| formula | symmetry | case | method | remark | result |
|---|---|---|---|---|---|
| Al2 As1 Ga4 Sb5 | P1 | neutral Sb-site vacancy (site 5 of 5), 36-atom cell, μ_i = μ_i(pure element) | TM | doubtful: it includes the strain energy of another functional's geometry | E_f 2.9 eV |
| Ag2 Ca1 Sr2 | P4/mbm | (1 1 0) surface, half a plane of Ca termination above Sr | DFT (r2SCAN) | - | shift of the outer Ca atoms toward the vacuum, relative to the slab midplane -0.05 Å |
| Ca6 S1 Se1 Te4 | C2/m | - | PET-OMat-S (machine-learned potential) | - | mean atomic volume 30 Å3/atom |
| Co1 Ni2 Sn4 | C2/m | (0 0 1) surface, 5.0 Å thin film | hybrid DFT (HSE06) | - | calculated energy band gap 0.0 eV |